Computed values

Al9GdNi3 [R32] was studied in PBEsol+DMFT at 600 K with a fixed double counting, where its DMFT magnetic-ion character of the band-edge states (lesser of the two edge values, 0 if there is no gap or a broad band defines it) equals 0.00 % and its electronic heat capacity coefficient by DMFT equals 6.07 mJ/(mol K²).
Within r2SCAN, GeNiPt2 [Fmmm] is found to have a lattice vibrational entropy at 50 K of 19.6 J/(mol K), a lattice vibrational entropy at 100 K of 57.6 J/(mol K), a lattice vibrational entropy at 200 K of 114.8 J/(mol K), a lattice vibrational entropy at 298 K of 152.0 J/(mol K), a lattice vibrational entropy at 600 K of 220.0 J/(mol K) and a lattice vibrational entropy at 1000 K of 270.8 J/(mol K).
PPd4 [I4_1/a] was studied in r2SCAN, where its energy above the convex hull equals 14 meV per atom, its cohesive energy (E_coh) equals 4.37 eV atom⁻¹, its DOS at the Fermi level equals 0.40 per eV per atom, its bare electronic specific heat coefficient γ equals 4.70 mJ/(mol K²) and its ρ_calc equals 10.23 g cm⁻³. As measured, PPd4 (amorphous) has a density of 10.22 g/cm³.
Ba2O6RhSr [C2/m] was studied in r2SCAN, where its constant-volume heat capacity at 50 K equals 60 J/(mol K), its constant-volume heat capacity at 100 K equals 115 J/(mol K), its constant-volume heat capacity at 200 K equals 178 J/(mol K), its constant-volume heat capacity at 298 K equals 208 J/(mol K), its constant-volume heat capacity at 600 K equals 237 J/(mol K) and its constant-volume heat capacity at 1000 K equals 245 J/(mol K).
NdAu2Ge2 [I4/mmm] was studied in r2SCAN (remark: 4f levels left out), where its energy above the convex hull equals 10 meV per atom, its DOS at the Fermi level equals 0.25 per eV per atom, its bare electronic specific heat coefficient γ equals 2.90 mJ/(mol K²), its ρ_calc equals 11.14 g cm⁻³ and its formation energy per atom including spin-orbit coupling equals -0.578 eV atom⁻¹.
Al5Ti [C2/m] was studied in PBEsol+DMFT, where its Sommerfeld coefficient γ equals 12.000 mJ/(mol K²).
Within r2SCAN, FeIr2Pd [R3m] is found to have an energy above the convex hull of 119 meV per atom, a cohesive energy (E_coh) of 5.77 eV atom⁻¹, a DOS at the Fermi level of 0.91 per eV per atom, a bare electronic specific heat coefficient γ of 8.60 mJ/(mol K²), a ρ_calc of 16.33 g cm⁻³ and a formation energy per atom including spin-orbit coupling of -0.022 eV atom⁻¹.
Cr4RhIr7 [P-1] was studied in r2SCAN, where its energy above the convex hull equals 79 meV per atom, its cohesive energy (E_coh) equals 5.93 eV atom⁻¹, its DOS at the Fermi level equals 0.77 per eV per atom, its bare electronic specific heat coefficient γ equals 21.8 mJ/(mol K²), its ρ_calc equals 16.66 g cm⁻³ and its formation energy per atom including spin-orbit coupling equals -0.164 eV atom⁻¹.
Er2Rh3Si [R-3m] was studied in r2SCAN, where its lattice vibrational entropy at 50 K equals 27.6 J/(mol K), its lattice vibrational entropy at 100 K equals 82.2 J/(mol K), its lattice vibrational entropy at 200 K equals 165.0 J/(mol K), its lattice vibrational entropy at 298 K equals 220.2 J/(mol K), its lattice vibrational entropy at 600 K equals 321.6 J/(mol K) and its lattice vibrational entropy at 1000 K equals 397.2 J/(mol K).
A (10-10)-oriented surface of As2MnSc6 [P-62m] (6.2 Å film) was studied in PBEsol+DMFT, where its Sommerfeld coefficient γ equals 30.195 mJ/(mol K²).
Hf2S8TaV [P3m1] (on the lattice of Hf2TaZrS8) was studied in PBEsol+DMFT, where its Sommerfeld coefficient γ equals 45.96 mJ/(mol K²).
Within PBEsol+DMFT, a (11-20)-oriented surface of Co2CuNi [R3m] (4.9 Å film) is found to have a Sommerfeld coefficient γ of 89.40 mJ/(mol K²).
Within PBEsol+DMFT, VMnIrRh [Pmmm] is found to have a Sommerfeld coefficient γ of 32.996 mJ/(mol K²).
Within PBEsol+DMFT, an isolated sheet of NiSe2 (nickel diselenide) [P-3m1] (2 layers) is found to have a Sommerfeld coefficient γ of 4.728 mJ/(mol K²).
Ni2PdY4 [I-42d] was studied in r2SCAN, where its energy above the convex hull equals 85 meV per atom, its cohesive energy (E_coh) equals 4.67 eV atom⁻¹, its DOS at the Fermi level equals 0.58 per eV per atom, its bare electronic specific heat coefficient γ equals 9.52 mJ/(mol K²) and its ρ_calc equals 6.08 g cm⁻³.
CuPt2Sn [Pmmn] was studied in r2SCAN, where its energy above the convex hull equals 55 meV per atom, its cohesive energy (E_coh) equals 4.98 eV atom⁻¹, its DOS at the Fermi level equals 0.29 per eV per atom, its bare electronic specific heat coefficient γ equals 2.72 mJ/(mol K²), its ρ_calc equals 15.25 g cm⁻³ and its formation energy per atom including spin-orbit coupling equals -0.310 eV atom⁻¹.
Within r2SCAN, Al9La2Pt3 [C2/c] is found to have an energy above the convex hull of 37 meV per atom, a cohesive energy (E_coh) of 4.97 eV atom⁻¹, a DOS at the Fermi level of 0.34 per eV per atom, a bare electronic specific heat coefficient γ of 11.2 mJ/(mol K²), a ρ_calc of 7.39 g cm⁻³ and a formation energy per atom including spin-orbit coupling of -0.879 eV atom⁻¹.
Within PBEsol+DMFT, L12 Rh3Ta (-3.6% uniaxial strain along [110]) is found to have a Sommerfeld coefficient γ of 5.240 mJ/(mol K²).
Au5Mg4Sc [P4/mmm] was studied in r2SCAN, where its energy above the convex hull equals 11 meV per atom, its cohesive energy (E_coh) equals 3.47 eV atom⁻¹, its DOS at the Fermi level equals 0.35 per eV per atom, its bare electronic specific heat coefficient γ equals 8.2 mJ/(mol K²), its ρ_calc equals 10.45 g cm⁻³ and its formation energy per atom including spin-orbit coupling equals -0.679 eV atom⁻¹.
GeCl [R-3m] was studied in harmonic phonons in HSE06+D3 (as a correction to r2SCAN+rVV10's) (remark: relaxed again to a c axis 8% shorter than its try's), where its vibrational entropy at 298 K (HSE06) equals 75.2 J/(mol K), its heat capacity at 298 K in the harmonic approximation (HSE06) equals 45.6 J/(mol K), its phonon ω_min over cell-doubling q (HSE06, < 0 if imaginary) equals 16 cm-1, its high-to-low edge ratio of the lowest-lying vibrational band gap with the HSE06 hybrid functional (1 for a gapless spectrum) equals 1.07, its maximum HSE06 phonon frequency at Γ (no NAC) equals 435 cm-1 and its wavenumber of the largest imaginary mode at the HSE06 level (written as negative, 0 if absent) equals 0 cm-1.
Within r2SCAN, Ba2Ga3Pd [Pmm2] is found to have an energy above the convex hull of 53 meV per atom, a cohesive energy (E_coh) of 3.37 eV atom⁻¹, a DOS at the Fermi level of 0.34 per eV per atom, a bare electronic specific heat coefficient γ of 4.74 mJ/(mol K²) and a ρ_calc of 5.83 g cm⁻³.
Cr2FeB2 [Cmmm] was studied in r2SCAN, where its energy above the convex hull equals 62 meV per atom, its cohesive energy (E_coh) equals 5.08 eV atom⁻¹, its DOS at the Fermi level equals 0.64 per eV per atom, its bare electronic specific heat coefficient γ equals 7.55 mJ/(mol K²) and its ρ_calc equals 6.70 g cm⁻³.
AuIn4Pd5 [P4/mmm] was studied in PBEsol+DMFT, where its Sommerfeld coefficient γ equals 8.25 mJ/(mol K²).
TiS (titanium(II) sulfide) [P-6m2] was studied in PBEsol+DMFT, where its Sommerfeld coefficient γ equals 0.842 mJ/(mol K²).